Calculated properties

| Compound | Space group | Method | Result |
|---|---|---|---|
| magnesium protactinium oxide MgPa₂O₆ | P3̄1m | HSE | unit cell volume 128.6 Å³; number of formula units Z 1 |
| NaInTe2 | I4/mcm | vdW-DF3-opt2 | cell volume (Z = 4) 490.4 Å³ |
| manganese nickel phosphide MnNiP | F4̄3m | GGA-PBE | unit-cell volume (Z = 4) 163.2 Å³ |
| TaW₇ intermetallic | Cmmm | rev-vdW-DF2 | unit-cell volume (Z = 2) 257.6 Å³ |
| Zr₂Mo₃Ni intermetallic | R3̄m | r2SCAN+rVV10 | unit cell volume (hexagonal axes) 305.8 Å³; number of atoms in the cell 18 |
| CrCo3 | R-3m | MEAM (force field) | cell volume (hexagonal axes, Z = 3) 134.5 Å³ |
| LuAP (LuAlO₃) | R3̄c | revPBE+D3(BJ) | volume of the conventional unit cell (hexagonal axes) 299.0 Å³; number of atoms in the cell 30 |
| CsVCl6 | F-43m | GGA-PBEsol | unit-cell volume (Z = 4) 1006 Å³ |
| zirconium titanium oxide ZrTi₃O₈ | P2 | r²SCAN | unit-cell volume (12 atoms) 129.2 Å³ |
| CaLu2HfSe6 | C2/m | r²SCAN | cell volume (20 atoms) 554.8 Å³ |
| TaCr2Mn | F-43m | LAK | volume of the unit cell (Z = 4) 213.1 Å³; volume per atom 13.32 Å³ |
| Ga₅AlP₄As₂ | P3m1 | WC | unit-cell volume (12 atoms) 259.0 Å³ |